Computed values

r2SCAN+D3(BJ) predicts that ScOBr (#59) has a calculated min. direct gap of 3.848 eV.
HSE06 gives clausthalite (PbSe) (at 4 GPa) a calculated min. direct gap of 0.507 eV. When PbSe (rocksalt, Fm-3m) at ambient pressure is measured, the smallest direct gap is 0.29 eV (300 K, direct).